{"compound": "La₆PtAg₅ intermetallic", "space_group": "Cmmm", "system": "(010) surface plane", "method": "r²SCAN", "surface energy γ [J m-2]": 0.77}
{"compound": "Cs₂SeI₄", "space_group": "I4/mmm", "method": "r2SCAN+rVV10", "n-type DOS effective mass [m0]": 2.9, "effective density of states at the conduction band edge at 300 K [cm^-3]": 1.3e+20, "energy difference between the first and second conduction bands [eV]": 0.82, "hole eff. mass [m0]": 6.8, "hole DOS effective mass [m0]": 9.8, "effective DOS Nv (T = 300 K) [cm^-3]": 7.7e+20}
{"compound": "Ca₃MgO₄ (calcium magnesium oxide)", "space_group": "Cmmm", "system": "under uniaxial strain of -0.8% in the [001] direction", "method": "r2SCAN+D3(BJ)", "lowest q = 0 optical phonon frequency ν_opt (minus sign if imaginary) [cm-1]": 155.8, "orientationally averaged electronic relative permittivity εr,∞": 3.481, "n∞ (orientational average)": 1.866}
{"compound": "Y₂O₂(CO₃)", "space_group": "Cmcm", "system": "at 300 kelvin", "method": "r²SCAN", "κL [W/(m K)]": 3.9, "κ_lat without phonon-isotope scattering [W/(m K)]": 3.9, "κ_lat (grain size 100 nm) [W/(m K)]": 2.9, "lattice thermal diffusivity αL [mm²/s]": 1.6, "CV [MJ/(m³ K)]": 2.37, "heat-capacity-weighted relative anharmonic linewidth (% of phonon frequency)": 5.2}